Simulation summary

[VASP (PBEsol)] +0.6%-strained SiC with phosphorus doping of 1×10¹³ cm⁻³ (remark: the next with an even envelope): energy separation to the next level = 32.2 meV